crystal  space group  theory  remark  result
tetragonal MgBeSe$_{2}$  I-42d, #122  PBEsol, with HSE06's band energies  -  acoustic-phonon contribution to the hole resistivity, to the nearest 5% 10 %; hole momentum relaxation time 28 fs; mobility of holes in the c direction for tetragonal, trigonal or hexagonal symmetry 63 cm²/(V s); μ$_{h}$ (best axis, full matrix elements) 63 cm²/(V s); abs(S) at n$_{h}$ = 10¹⁸ cm⁻³ (same model) 450 μV K⁻¹; m*$_{DOS}$,h (HSE06 bands) 0.85 m₀
orthorhombic Sr$_{3}$AsN  Pnma, #62  r²SCAN+rVV10  -  electron effective mass m* 0.54 m₀
monoclinic Cd$_{4}$Hg$_{2}$Se$_{2}$TeS$_{3}$  C2, #5  GGA-PBEsol  doubtful: it relaxed to a cell whose proportions differ from the given one's by over 8%  formation energy from the elements -0.42 eV/atom
tetragonal Sr$_{5}$Mg$_{4}$In  P4/mmm, #123  r²SCAN  metallic, and in good metals electrons carry most of the heat  bulk/shear modulus ratio 1.61; speed of sound (longitudinal) 3.70 km/s; transverse elastic wave velocity v$_{t}$ 2.16 km/s; average sound speed v$_{avg}$ 2.39 km/s; T$_{Debye}$ 215 K; glass limit of κ$_{lat}$ 0.41 W/mK